Computed values

Compound & Symmetry & Theory & Result \\
\hline
Hg4 S1 Se3 & P-43m & AM05 & unit cell volume 233.1 Å³; number of formula units Z 1; volume per atom 29.14 Å³ \\
Ag1 O2 Y1 & I4_1/amd & r2SCAN & unit cell volume (16 atoms) 229.6 Å³ \\
Hf1 Si6 Ta2 & C222 & PBE & unit cell volume (Z = 2) 273.3 Å³ \\
Ti2SiGe3 & C2 & PBEsol & unit cell volume (12 atoms) 180.7 Å³ \\
spinel cadmium chromite & Fd-3m & PBE0 & unit cell volume 635.6 Å³; number of formula units Z 8 \\
O8 Zn6 Zr1 & Fm-3m & PBEsol+U & unit cell volume 641.7 Å³; number of atoms in the cell 60; volume per atom 10.69 Å³ \\
S2 Te2 Ti1 W1 & P3m1 & rev-vdW-DF2 & unit cell volume 132.2 Å³; number of formula units Z 1 \\
Al2 As4 Sn1 Zn1 & I-42m & r2SCAN & unit cell volume (16 atoms) 384.5 Å³; volume per atom 24.03 Å³ \\